According to r²SCAN, Ba13Mg2 (space group P-1) has an interstitial electron count per f.u. of 0.15.
According to r²SCAN, Ba2AuGa7 (space group #115) has a computed energy gap including spin-orbit interaction of 0.00 eV.